Simulation summary

| Compound | Symmetry | System | Theory | Remark | Result |
|---|---|---|---|---|---|
| monoclinic MgTlKBr$_{4}$ | P2$_{1}$/m | - | r²SCAN+rVV10 | - | band centre from the valence band top (filled shells, Br 4p) -1.16 eV |
| Sc6RhTe2 | P-62m | - | DFT-r2SCAN | - | energy of formation -0.87 eV/atom |
| Cd$_{x}$Zn$_{1-x}$Se (x = 0.886) | F-43m | random substitutional alloy | DFT-HSE06 | - | calculated band gap 1.59 eV |
| beta-indium monoselenide | - | N$_{Se}$ center | r²SCAN+rVV10 with HSE06 band edges | - | zero phonon line (electron capture at charge 0) 0.80 eV; relaxation energy (electron capture at charge 0) 0.23 eV; mean phonon energy (electron capture at charge 0) 20 meV; lower bound on the Huang Rhys factor (electron capture at charge 0) 11.6; classical barrier to nonradiative capture (electron capture at charge 0) 0.35 eV; emission peak if radiative (electron capture at charge 0) 0.57 eV |
| cubic NpYK$_{2}$O$_{6}$ | Fm-3m | - | DFT-HSE06 | - | calculated band gap 3.10 eV |
| tetragonal MnBa$_{2}$O$_{4}$ | I4/mmm | - | r²SCAN+U | - | shear modulus 57 GPa; Young's modulus 145 GPa |
| monoclinic Al$_{3}$CuY$_{2}$ | Cm | - | DFT-r2SCAN | - | plasma frequency 3.28 eV; rms Fermi velocity 4.15 ×10⁵ m/s; resistivity times mean free path 20.6 ×10⁻¹⁶ Ω m²; lowest plasma frequency 3.02 eV; highest plasma frequency 3.65 eV; resistivity times mean free path along best axis 16.4 ×10⁻¹⁶ Ω m² |
| Fr4RuO4 | I4/m | - | r²SCAN+rVV10 | - | calculated least direct gap 0.80 eV; calculated band gap with spin-orbit coupling 0.76 eV |
| monoclinic Cr$_{2}$MnSe$_{6}$ | C2/m | - | r²SCAN+rVV10 | - | elastic constant (C46) 12.3 GPa |
| Mg2TaN3 | Cmc21 | - | DFT-r2SCAN | - | hydrostatic piezoelectric coefficient 6.1 pC/N; least principal strain coefficient in a field along the polar axis -11.3 pC/N; largest piezoelectric shear coefficient 28.5 pC/N; largest coupling of a shear thickness vibration 22.1 % |
| orthorhombic CuSeCl | Cmce | - | DFT-HSE06 | - | calculated least direct gap 1.09 eV |
| beta-beryllia | - | - | DFT-r2SCAN | - | net moment 0.00 μB/atom |
| K5V3F14 | Cccm | - | r²SCAN+U and HSE06 | - | highest polar longitudinal frequency 615 cm-1 |
| cubic Cr$_{4}$MoNb | F-43m | - | DFT-r2SCAN | - | interband ε2 (3 eV) 23; interband ε2 (5 eV) 11 |
| hexagonal Ta$_{6}$Sr$_{3}$Si$_{4}$O$_{26}$ | P-62m | V$_{O}$ center, Wyckoff position 3f (0.78, 0, 0) | r²SCAN with HSE06 band edges | further charges may be stable | unpaired electrons (charge +2) 0.00; unpaired electrons (charge +1) 1 |
| monoclinic CrLiP$_{2}$S$_{7}$ | C2 | - | r²SCAN+rVV10 | - | hole mass (along a) 2.2 m_e; hole mass (along b) 3.9 m_e |